Computed values

formula	symmetry	case	functional	result
InZn2Ca4	#166	-	DFT-r2SCAN	bare Drude plasma energy 3.22 eV; unscreened plasma energy (minimum over polarisation directions) 3.10 eV; ħω of the lowest plasmon 10.63 eV; localised surface plasmon Q factor (−ε1/ε2) for 633 nm light 0.97; solar absorptance at zero transmittance 34 %; visible transmittance T_vis at a film thickness of 10 nm 44 %
TcAgH2Cl8	#2	-	DFT-HSE06	calculated direct band gap 1.05 eV
CuKCs2F6 double perovskite	-	-	DFT (LDA)	maximum spin magnetic moment on a single atom 1.019 Bohr magnetons
AgPd2Cr	#123	-	DFT-r2SCAN	average Bader volume per Cr atom 11.4 Å3; average Bader volume per Pd atom 17.2 Å3; average Bader volume per Ag atom 15.9 Å3
LaTl2KBr6	#14	-	r²SCAN+rVV10	volume per atom 36 Å3/atom
tetragonal VLaO4	#141	-	DFT-r2SCAN	large-polaron binding energy for holes 248 meV; Fröhlich binding energy for electrons 180 meV
Y3InRh4O12	R3	-	DFT-r2SCAN	calculated energy band gap 1.4 eV
MgMn8Si10O30	P1	-	r²SCAN+U	energy above hull (E_hull) 46 meV atom⁻¹; theoretical density 3.59 g/cm3
Lu2CN2O2	#194	-	DFT-r2SCAN	static dielectric constant κ 11
MoAl2Sr3O9	#164	absolute temperature 600 K	DFT-r2SCAN	median free path ℓ of the phonons that carry heat 5.9 nm; median heat-carrier speed 3.7 km s⁻¹; median phonon lifetime (heat-carrying modes) 2.1 ps
Cu2GeS3	#44	free carriers (electrons)	HSE06 with spin–orbit coupling	(PF/τ)_max (300 K, abs(S) ≥ 100 μV/K) 8.5 ×10¹⁰ W/(m K² s)
In3Ca4Ge	#123	-	DFT-r2SCAN	interband contribution to ε2 at 0.5 eV 59; interband contribution to ε2 at 0.75 eV 25; interband contribution to ε2 at 1 eV 21; interband contribution to ε2 at 1.25 eV 14; interband contribution to ε2 at 1.5 eV 17; interband contribution to ε2 at 2 eV 9.4